Calculated properties

Within HSE06, BiLiO8Te2 (C2/c, no. 15) (temperature: 300) is found to have a phonon thermal conductivity in the direction of highest conductivity at 300 K from HSE06 Boltzmann transport calculations of 3.88 W m⁻¹ K⁻¹, an average isotopically pure lattice thermal conductivity at 300 K (BTE, HSE06) of 2.51 W m⁻¹ K⁻¹, a Γ_4ph/Γ_total of heat-carrying modes (300 K, BTE, HSE06) of 11.3 %, a MFP below which phonons contribute 50% of κ_lat at 300 K (HSE06, BTE) of 8.9 nm, an aa component of the lattice thermal conductivity tensor at 300 K (phonon Boltzmann equation, DFT-HSE06) of 1.03 W m⁻¹ K⁻¹ and a lattice contribution to the thermal conductivity along b at 300 K (Boltzmann transport, HSE06 hybrid functional) of 2.79 W m⁻¹ K⁻¹.

Within HSE06, calcium vanadium nitride (Ca2VN3) (C2/c, no. 15) is found to have a phonon thermal conductivity in the direction of highest conductivity at 300 K from HSE06 Boltzmann transport calculations of 3.33 W m⁻¹ K⁻¹.

Within HSE06, La2Sn2O7 (lanthanum stannate) (Fd-3m, no. 227) (temperature: 300) is found to have a phonon thermal conductivity in the direction of highest conductivity at 300 K from HSE06 Boltzmann transport calculations of 6.45 W m⁻¹ K⁻¹, an average isotopically pure lattice thermal conductivity at 300 K (BTE, HSE06) of 6.47 W m⁻¹ K⁻¹, a Γ_4ph/Γ_total of heat-carrying modes (300 K, BTE, HSE06) of 7.4 %, a MFP below which phonons contribute 50% of κ_lat at 300 K (HSE06, BTE) of 114.6 nm, an aa component of the lattice thermal conductivity tensor at 300 K (phonon Boltzmann equation, DFT-HSE06) of 6.45 W m⁻¹ K⁻¹ and a lattice contribution to the thermal conductivity along b at 300 K (Boltzmann transport, HSE06 hybrid functional) of 6.45 W m⁻¹ K⁻¹.

lutetium titanium tantalum oxide (LuTiTaO6) (P21/c, no. 14) was studied in HSE06, where its phonon thermal conductivity in the direction of highest conductivity at 300 K from HSE06 Boltzmann transport calculations equals 3.99 W m⁻¹ K⁻¹.